{"compound": "film of hexagonal RhTe(10-10) on cubic Si(110), fit 2", "method": "r2SCAN+rVV10", "remark": "this method failed a lab check: work of separation", "work of separation [J/m²]": 2.31}
{"compound": "Ti3Mn3C", "space_group": "Fd-3m", "system": "double counting: fixed, bands: r2scan, kelvin: 600", "method": "r2SCAN+DMFT at 600 K with a fixed double counting, paramagnetic", "paramagnet's gap by DMFT [eV]": 0.0, "lasting local moment by DMFT [μB]": 0.95, "instantaneous local moment by DMFT [μB]": 2.3}
{"compound": "Hf3Mn8Al", "space_group": "Cm", "method": "DFT-r2SCAN", "states at the Fermi level per eV per atom of its element (Hf 5d)": 0.65, "states at the Fermi level per eV per atom of its element (Mn 3d)": 0.57, "states at the Fermi level per eV per atom of its element (Al 3p)": 0.20}
{"compound": "V-phase Sc2AlSi2", "system": "(201) slab", "method": "DFT-r2SCAN", "surface energy [J/m2]": 1.37}
{"compound": "La6InSb", "space_group": "No. 123", "method": "DFT-r2SCAN", "bulk modulus [GPa]": 42}
{"compound": "ThCN", "space_group": "C2/m", "system": "electrons", "method": "r2SCAN + spin-orbit coupling", "Seebeck coefficient at 600 K (doping 1e+18 per cm³) [μV/K]": -727, "Seebeck coefficient at 600 K (doping 1e+19 per cm³) [μV/K]": -529, "Seebeck coefficient at 600 K (doping 1e+20 per cm³) [μV/K]": -330, "Seebeck coefficient at 600 K (doping 1e+21 per cm³) [μV/K]": -132}
{"compound": "Cs3PuO4(OH)2·3H2O", "space_group": "No. 15", "system": "(100) slab, top layer half a layer of CsO, then H", "method": "DFT-r2SCAN", "moment within spheres of topmost atoms (Pu) [μB]": 0.95}
{"compound": "Pt2GaSn", "space_group": "No. 11", "method": "DFT-r2SCAN", "colour CIELAB (L*)": 78, "colour CIELAB (a*)": 2, "colour CIELAB (b*)": 4, "colour CIELAB (C*)": 5}
{"compound": "Ca2Si3O8", "space_group": "No. 12", "system": "in the Ca2Ge3O8 lattice", "method": "DFT-PBEsol", "remark": "without LO-TO splitting", "top optical phonon [cm-1]": 723}
{"compound": "Sc2NiZn3", "space_group": "No. 166", "method": "PET-OMat-S (machine-learned potential)", "shear modulus (Hill average) [GPa]": 42.96, "Young's modulus (Hill average) [GPa]": 111.5, "elastic constant C11 [GPa]": 144.9, "elastic constant C12 [GPa]": 70.27, "elastic constant C13 [GPa]": 56.73, "elastic constant C33 [GPa]": 168.3}
{"compound": "rhombohedral PrAlO3(11-20)/cubic SrTiO3(110) junction, fit 2", "method": "r2SCAN+rVV10 with HSE06 band edges", "remark": "4f levels left out", "valence offset (film less substrate) [eV]": -0.198, "conduction offset (film less substrate) [eV]": 1.91}
{"compound": "ZrRu on 6H-SiC(0001)", "method": "DFT-r2SCAN", "interface energy [J/m²]": 1.92}